Computed values

- Pd<sub>2</sub>RhSc<sub>8</sub> in C2/m, no. 12: r2SCAN absorption of a small sphere in water (400 to 700 nm) 19 μm²/μm³, absorption of a small sphere in water (700 to 1350 nm) 5.8 μm²/μm³